Computed values

formula & space group & case & functional & phonon ⟨Γ/ω⟩ at 300 K (PBEsol, BTE) [%] & relative contribution of phonon coherences to the lattice thermal conductivity at 300 K (BTE, PBEsol) [%] \\
\hline
Cu2HgSnTeS3 & Cm & temperature: 300 & Boltzmann equation in PBEsol & 2.93 & 3.56 \\